Calculated properties

Task: estimate the GLLB-SC result for SrBaSbI [R3m, #160].
Answer: calculated lowest direct band-gap energy E_dir 2.736 eV